Calculated properties

Hf₂Ga₃ (Cmcm, No. 63)
functional: r2SCAN
reflectance (589 nm): 48.17 %
real part of the complex refractive index at 589 nm: 3.680
real part of the complex refractive index at 193 nm: 1.495
extinction coefficient κ (λ = 193 nm): 2.754